Task: estimate the r2SCAN+rVV10 result for CsLa2SbTe2 [P-3m1].
Answer: total spin moment 0.00 μB/formula unit

Task: estimate the r2SCAN meta-GGA result for TiTaMn2 [P4/mmm].
Answer: total spin moment 0.62 μB/formula unit

Task: estimate the r2SCAN+rVV10 result for Na<sub>2</sub>Zn<sub>2</sub>S<sub>3</sub> [C2/c].
Answer: total spin moment 0.00 μB/formula unit

Q: What does r2SCAN+rVV10 give for SrInBi<sub>2</sub> [P4/mmm]?
A: The total spin moment is 0.00 μB/formula unit.

Task: estimate the r2SCAN+U result for Ca8Fe5Al3O20 [P1].
Answer: total spin moment 0.00 μB/formula unit

Task: estimate the r2SCAN meta-GGA result for WCo<sub>7</sub> [P4/mmm] (remark: another spin order may be lower).
Answer: total spin moment 8.64 μB/formula unit

Q: What does r2SCAN+rVV10 give for Ba2ScPaO6 [Fm-3m]?
A: The total spin moment is 0.00 μB/formula unit.

Q: What does r2SCAN+rVV10 give for Li<sub>2</sub>NdAgOTeS [Pmmn] (remark: 4f moments left out)?
A: The total spin moment is 0.00 μB/formula unit.

Q: What does DFT-LDA give for Heusler MnCo2Si [Fm-3m] (remark: doubtful: the smearing may have much effect on the result)?
A: The total spin moment is 4.99 μB/formula unit.

Q: What does AM05+U give for BaEuTi<sub>2</sub>O<sub>6</sub> [I-42m] (remark: another spin order may be lower)?
A: The total spin moment is 7.0 μB/formula unit.

Task: estimate the r2SCAN meta-GGA result for SrCaHf<sub>2</sub>O<sub>6</sub> [Imm2].
Answer: total spin moment 0.00 μB/formula unit

Q: What does GGA-PBE give for RuCoSi2 [P21] (remark: other calculations of this phase find no net moment)?
A: The total spin moment is 0.94 μB/formula unit.

Task: estimate the GGA-PBEsol result for D019 Fe<sub>3</sub>Ge [P6<sub>3</sub>/mmc].
Answer: total spin moment 6.20 μB/formula unit

Task: estimate the r2SCAN meta-GGA result for WFeIr2 [Cmcm].
Answer: total spin moment 0.00 μB/formula unit

Q: What does r2SCAN meta-GGA give for ZnMoN<sub>2</sub> [P3m1]?
A: The total spin moment is 0.00 μB/formula unit.

Q: What does r2SCAN meta-GGA give for Li<sub>3</sub>Ca<sub>4</sub>RhN<sub>4</sub> [Cmmm]?
A: The total spin moment is 0.00 μB/formula unit.

Q: What does r2SCAN+U+rVV10 give for Ca<sub>4</sub>CoO<sub>5</sub> [C2/m] (remark: the magnetic order is undecided)?
A: The total spin moment is 3.0 μB/formula unit.

Task: estimate the r2SCAN meta-GGA result for Y<sub>3</sub>BiO<sub>7</sub> [Pnma].
Answer: total spin moment 0.00 μB/formula unit

Q: What does r2SCAN+rVV10 give for B<sub>2</sub>S<sub>2</sub>O<sub>9</sub> [C2]?
A: The total spin moment is 0.00 μB/formula unit.

Task: estimate the r2SCAN meta-GGA result for Ge<sub>2</sub>ON<sub>2</sub> [P-1].
Answer: total spin moment 0.00 μB/formula unit

Task: estimate the r2SCAN+rVV10 result for Cu2ZnIn2S5 [C2221].
Answer: total spin moment 0.00 μB/formula unit

Q: What does r2SCAN+rVV10 give for VTe [P4/nmm]?
A: The total spin moment is 0.00 μB/formula unit.

Task: estimate the r2SCAN+U result for CaNi<sub>2</sub>O<sub>4</sub> [C2/m].
Answer: total spin moment 2.00 μB/formula unit

Q: What does r2SCAN meta-GGA give for TiAg [Pm-3m] (remark: another spin order may be lower)?
A: The total spin moment is 1.17 μB/formula unit.

Q: What does GGA-PBE give for BaEr<sub>3</sub>O<sub>4</sub>N [Cmc2<sub>1</sub>] (remark: 4f moments left out)?
A: The total spin moment is 0.00 μB/formula unit.

Q: What does BLYP give for Cs<sub>2</sub>HfVBr<sub>6</sub> [P-3m1] (remark: another spin order may be lower)?
A: The total spin moment is 1.0 μB/formula unit.

Q: What does r2SCAN meta-GGA give for Co3VAlO6 [Cm]?
A: The total spin moment is 0.00 μB/formula unit.

Task: estimate the r2SCAN meta-GGA result for FeNi [Pm-3m].
Answer: total spin moment 3.73 μB/formula unit

Task: estimate the r2SCAN meta-GGA result for Sc2Au2Sn [P4/mbm].
Answer: total spin moment 0.00 μB/formula unit

Q: What does r2SCAN+rVV10 give for Ni<sub>2</sub>SbTe<sub>2</sub> [P6<sub>3</sub>/mmc]?
A: The total spin moment is 0.00 μB/formula unit.

Task: estimate the r2SCAN meta-GGA result for LiPdBi<sub>2</sub> [P-3m1].
Answer: total spin moment 0.00 μB/formula unit

Task: estimate the r2SCAN meta-GGA result for Zn<sub>2</sub>TiO<sub>4</sub> [C2/m].
Answer: total spin moment 0.00 μB/formula unit